Computed values

InVO4 (Cmcm) / r2SCAN meta-GGA / electron polaron level below the CBM 1.41 eV / E_ST (electron) 0.50 eV / depth of the self-trapped electron level on V 1.41 eV